Calculated properties

- trigonal Hf2NbC3 (P-3m1, no. 164): r²SCAN bulk modulus B_0 269 GPa
- trigonal TaNb5 (P-3m1, no. 164): PET-OMat-S (machine-learned potential) volume per atom 18.3 Å3/atom
- In3GaN4 (I-42m), +3% biaxial strain in the (001) plane, other dimensions held: B3LYP computed direct band gap 0.976 eV
- HTB-FeF3 (Cmcm), at 300 K: r2SCAN+U frequency ω at which the normalized cumulative κ_L of 100 nm grains reaches 50% 94 1/cm, frequency ω at which the normalized cumulative κ_L of 100 nm grains reaches 90% 355 1/cm
- orthorhombic YbAu (Pnma, no. 62), (210) facet, Au-terminated, with Yb beneath: r²SCAN work function φ 3.21 eV
- tetragonal Ga2SnTe (I-42d, no. 122): r2SCAN+rVV10 one-dimensional rms displacement of Ga atoms at 298 K 0.122 Å, one-dimensional rms displacement of Sn atoms at 298 K 0.115 Å, one-dimensional rms displacement of Te atoms at 298 K 0.108 Å
- LuSc3(BO3)4 (P-1): r²SCAN average Bader volume of Lu 11.6 Å3, average Bader volume of Sc 8.5 Å3, average Bader volume of B 1.5 Å3, average Bader volume of O 13.6 Å3
- tetragonal Hf3TiO8 (I-42m, no. 121): r²SCAN electronic dielectric constant 5.00, ionic dielectric constant 37.9, index of refraction (n) 2.24, optical birefringence 0.130, sub-gap reflectivity R 0.146, clamped-ion polarisability 17.8 Å³ per formula unit
- LaYFe2Ge2Si4 (Amm2): r²SCAN volume per atom 16.9 Å3/atom
- ZnMoO4 (P2/c), -4.5% biaxial strain in the (100) plane: PET-OMat-S (machine-learned potential) wavenumber of the lowest-lying optical phonon at the Brillouin zone centre (negative if imaginary) 104.9 1/cm
- orthorhombic HfGeO4 (Pmn2_1, no. 31): rev-vdW-DF2 computed direct band gap 2.196 eV
- tetragonal Pd6CuAl (P4/mmm, no. 123): r²SCAN Im ε_inter at ħω = 0.5 eV 87, Im ε_inter at ħω = 0.75 eV 55, Im ε_inter at ħω = 1 eV 26, Im ε_inter at ħω = 1.25 eV 22, Im ε_inter at ħω = 1.5 eV 23, Im ε_inter at ħω = 2 eV 18
- orthorhombic Au6LiAg (Cmmm, no. 65): GGA-PBEsol volume per atom 16.5 Å3/atom
- rhombohedral AlSc3O6 (R3, no. 146): r²SCAN low-frequency dielectric constant 17.0
- zircon (ZrSiO4), +1% (110) biaxial strain: HSE06+BSE E_b^exc of the direct-exciton ground state 0.895 eV, first bright exciton energy E_X 5.809 eV, n(589 nm) with excitonic effects 2.042 [expt.: unstrained ZrSiO4 (zircon, I41/amd): refractive index = 1.97 (approximate mean index)]
- monoclinic ZrTi2SnSe8 (C2/m, no. 12), neutral Sn antisite on the Ti site, vs. pure elements, 36 atoms/cell: LDA defect formation enthalpy ΔH_f 2.78 eV
- SrAg2F8 (I422), holes: r2SCAN + spin-orbit coupling 300 K Seebeck coefficient when doped to 1e+18 carriers per cubic centimeter 687 μV/K, 300 K Seebeck coefficient when doped to 1e+19 carriers per cubic centimeter 489 μV/K, 300 K Seebeck coefficient when doped to 1e+20 carriers per cubic centimeter 297 μV/K, 300 K Seebeck coefficient when doped to 1e+21 carriers per cubic centimeter 147 μV/K
- hexagonal Zr5Pb3Sn (P6_3/mcm, no. 193): r²SCAN principal component of the electric field gradient at the lead site -14.3 ×10²¹ V/m², EFG asymmetry parameter η at the Pb site 0.83, principal component of the electric field gradient at the tin site 17.8 ×10²¹ V/m², EFG asymmetry parameter η at the Sn site 0.00
- tetragonal AgCo3CuAl3 (P4mm, no. 99): MACE-MPA-0 (machine-learned potential) wavenumber of the lowest-lying optical phonon at the Brillouin zone centre (negative if imaginary) 74.79 1/cm
- monoclinic YCuSe2 (C2/m, no. 12), Y antisite on the Cu site, in the growth environment that most promotes this defect: r2SCAN with HSE06 band edges (remark: further charges may be stable) energy of formation for net charge +2 with the electron chemical potential at the VBM 1.34 eV, energy of formation for net charge +1 with the electron chemical potential at the VBM 2.75 eV, energy of formation for net charge 0 with the electron chemical potential at the VBM 4.58 eV
- orthorhombic C5H4CuN3O (Pnma, no. 62): r2SCAN+rVV10 energy separation between the two highest valence bands 0.00 eV
- hexagonal ThPdIn (P-62m, no. 189): r²SCAN distance between the nearest palladium and indium atoms 2.81 Å, distance between the nearest thorium and palladium atoms 3.11 Å
- tetragonal Sc2MgZr (P4mm, no. 99): r²SCAN magnitude of e²qQ/h at the Zr site 11.5 MHz, highest Zr NQR frequency 3.45 MHz
- hexagonal La2Tc2Cl (P6_3/mmc, no. 194): r2SCAN+rVV10 magnitude of e²qQ/h at the Tc site 12.7 MHz, highest Tc NQR frequency 2.11 MHz, principal component of the electric field gradient at the chlorine site -0.06 ×10²¹ V/m², EFG asymmetry parameter η at the Cl site 0.00, magnitude of e²qQ/h at the Cl site 0.109 MHz, highest Cl NQR frequency 0.055 MHz